Calculated properties

Formula, Space group, Theory, Result
LaNiCd, Pnma, PBE, cell volume V (24 atoms) 535.0 Å³
CsScZr3N5, R3m, r2SCAN+rVV10, cell volume V (hexagonal axes) 417.0 Å³; number of formula units Z 3; volume per atom 13.90 Å³